* Zr$_2$ON$_2$ in P1, V$_{\mathrm{Zr}}$, site 1a at 0.79 0.32 0.04: r2SCAN with HSE06 band edges (remark: further charges may be stable) transition level above valence band (+4/+3) 1.01 eV, transition level below conduction band (+4/+3) 1.64 eV, transition level above valence band (+3/+2) 1.03 eV, transition level below conduction band (+3/+2) 1.62 eV, transition level above valence band (+2/-4) 1.26 eV, transition level below conduction band (+2/-4) 1.39 eV
* RuSbS in P21/c, As on S's site: r2SCAN with HSE06 band edges transition level above valence band (0/-1) 0.07 eV, transition level below conduction band (0/-1) 1.47 eV